Simulation summary

Q: What does r²SCAN+rVV10 give for rhombohedral BeSO4 (R-3)?
A: The unit cell volume (hexagonal axes) is 415.8 Å³ and the number of atoms in the cell is 36.

Task: estimate the PET-OMAD-S (machine-learned potential) result for monoclinic Y3Ag2Ga (C2/m).
Answer: unit cell volume 272.5 Å³ and number of atoms in the cell 12

Task: estimate the DFT (LDA) result for cubic Ga3BN4 (P-43m).
Answer: unit cell volume (Z = 1) 77.03 Å³

Q: What does DFT (PBEsol) give for trigonal TiNb3Ru6Al2 (P-3m1)?
A: The unit cell volume (Z = 1) is 173.8 Å³.